DFT results

YPd3P2 (C2/m) by r2SCAN meta-GGA → orbital-resolved DOS at EF for Y 4d (eV⁻¹ per Y atom) 0.36, orbital-resolved DOS at EF for Pd 4d (eV⁻¹ per Pd atom) 0.27, orbital-resolved DOS at EF for P 3p (eV⁻¹ per P atom) 0.34
tetragonal LiAg5Br8 (I-4, #82) by r2SCAN+rVV10 → orbital-resolved DOS at EF for Ag 4d (eV⁻¹ per Ag atom) 0.57, orbital-resolved DOS at EF for Br 4p (eV⁻¹ per Br atom) 0.68
rhombohedral CaHfSb2 (R3m, #160) by r2SCAN+rVV10 → orbital-resolved DOS at EF for Ca 3d (eV⁻¹ per Ca atom) 0.15, orbital-resolved DOS at EF for Hf 5d (eV⁻¹ per Hf atom) 0.39, orbital-resolved DOS at EF for Sb 5s (eV⁻¹ per Sb atom) 0.002, orbital-resolved DOS at EF for Sb 5p (eV⁻¹ per Sb atom) 0.16
orthorhombic ZrPd8Al2 (Immm, #71) by r2SCAN meta-GGA → orbital-resolved DOS at EF for Zr 4d (eV⁻¹ per Zr atom) 0.59, orbital-resolved DOS at EF for Pd 4d (eV⁻¹ per Pd atom) 0.18, orbital-resolved DOS at EF for Al 3p (eV⁻¹ per Al atom) 0.36
CaLa2Cu2Al7 (R-3m) by r2SCAN meta-GGA → orbital-resolved DOS at EF for Ca 3d (eV⁻¹ per Ca atom) 0.31, orbital-resolved DOS at EF for La 5d (eV⁻¹ per La atom) 0.76, orbital-resolved DOS at EF for La 4f (eV⁻¹ per La atom) 0.082, orbital-resolved DOS at EF for Cu 3d (eV⁻¹ per Cu atom) 0.067, orbital-resolved DOS at EF for Al 3p (eV⁻¹ per Al atom) 0.29
orthorhombic SrCaPdSi3 (Fmmm, #69) by r2SCAN meta-GGA → orbital-resolved DOS at EF for Sr 4d (eV⁻¹ per Sr atom) 0.31, orbital-resolved DOS at EF for Ca 3d (eV⁻¹ per Ca atom) 0.27, orbital-resolved DOS at EF for Pd 4d (eV⁻¹ per Pd atom) 0.21, orbital-resolved DOS at EF for Si 3p (eV⁻¹ per Si atom) 0.39
tetragonal CoPd12Pt3 (P4/mmm, #123) by r2SCAN meta-GGA → orbital-resolved DOS at EF for Co 3d (eV⁻¹ per Co atom) 0.68, orbital-resolved DOS at EF for Pd 4d (eV⁻¹ per Pd atom) 1.10, orbital-resolved DOS at EF for Pt 5d (eV⁻¹ per Pt atom) 1.39
orthorhombic CaMg4Cu (Pmma, #51) by r2SCAN meta-GGA → orbital-resolved DOS at EF for Ca 3d (eV⁻¹ per Ca atom) 0.63, orbital-resolved DOS at EF for Cu 3d (eV⁻¹ per Cu atom) 0.041
tetragonal HoRh4B4 (P42/nmc, #137) by r2SCAN meta-GGA → orbital-resolved DOS at EF for Ho 5d (eV⁻¹ per Ho atom) 0.56, orbital-resolved DOS at EF for Rh 4d (eV⁻¹ per Rh atom) 0.55, orbital-resolved DOS at EF for B 2p (eV⁻¹ per B atom) 0.27
cubic Hf6Co16Si7 (Fm-3m, #225) by r2SCAN meta-GGA → orbital-resolved DOS at EF for Hf 5d (eV⁻¹ per Hf atom) 0.32, orbital-resolved DOS at EF for Co 3d (eV⁻¹ per Co atom) 0.42, orbital-resolved DOS at EF for Si 3p (eV⁻¹ per Si atom) 0.17
NbRh6Ga5 (Immm) by r2SCAN meta-GGA → orbital-resolved DOS at EF for Nb 4d (eV⁻¹ per Nb atom) 0.66, orbital-resolved DOS at EF for Rh 4d (eV⁻¹ per Rh atom) 0.37, orbital-resolved DOS at EF for Ga 4s (eV⁻¹ per Ga atom) 0.029, orbital-resolved DOS at EF for Ga 4p (eV⁻¹ per Ga atom) 0.16
orthorhombic Mo2Fe6P3 (Pmmn, #59) by r2SCAN meta-GGA → orbital-resolved DOS at EF for Mo 4d (eV⁻¹ per Mo atom) 0.83, orbital-resolved DOS at EF for Fe 3d (eV⁻¹ per Fe atom) 0.62, orbital-resolved DOS at EF for P 3p (eV⁻¹ per P atom) 0.11
tetragonal BaPdSnGe2 (I4mm, #107) by r2SCAN meta-GGA → orbital-resolved DOS at EF for Ba 5d (eV⁻¹ per Ba atom) 0.22, orbital-resolved DOS at EF for Pd 4d (eV⁻¹ per Pd atom) 0.21, orbital-resolved DOS at EF for Sn 5s (eV⁻¹ per Sn atom) 0.034, orbital-resolved DOS at EF for Sn 5p (eV⁻¹ per Sn atom) 0.27, orbital-resolved DOS at EF for Ge 4s (eV⁻¹ per Ge atom) 0.052, orbital-resolved DOS at EF for Ge 4p (eV⁻¹ per Ge atom) 0.40
tetragonal Pa2InSb3 (P-4m2, #115) by r2SCAN+rVV10 → orbital-resolved DOS at EF for Pa 6d (eV⁻¹ per Pa atom) 0.17, orbital-resolved DOS at EF for Pa 5f (eV⁻¹ per Pa atom) 1.11, orbital-resolved DOS at EF for In 5s (eV⁻¹ per In atom) 0.019, orbital-resolved DOS at EF for In 5p (eV⁻¹ per In atom) 0.16, orbital-resolved DOS at EF for Sb 5s (eV⁻¹ per Sb atom) 0.006, orbital-resolved DOS at EF for Sb 5p (eV⁻¹ per Sb atom) 0.064
orthorhombic CeIr2B2 (Fddd, #70) by r2SCAN meta-GGA → orbital-resolved DOS at EF for Ce 5d (eV⁻¹ per Ce atom) 0.65, orbital-resolved DOS at EF for Ce 4f (eV⁻¹ per Ce atom) 0.87, orbital-resolved DOS at EF for Ir 5d (eV⁻¹ per Ir atom) 0.28, orbital-resolved DOS at EF for B 2p (eV⁻¹ per B atom) 0.17
tetragonal Sr5Pt2Ag (I4/mcm, #140) by r2SCAN meta-GGA → orbital-resolved DOS at EF for Sr 4d (eV⁻¹ per Sr atom) 0.58, orbital-resolved DOS at EF for Pt 5d (eV⁻¹ per Pt atom) 0.13, orbital-resolved DOS at EF for Ag 4d (eV⁻¹ per Ag atom) 0.026